Simulation summary

compound & symmetry & case & theory & calculated E_gap [eV] \\
\hline
NbCo2Zn & Fm-3m & +2.4% biaxial strain in the (001) plane & HSE06 hybrid DFT & 0.0 \\
Cr2TiSe4 & C2/m & - & HSE06 hybrid DFT & 0.2 \\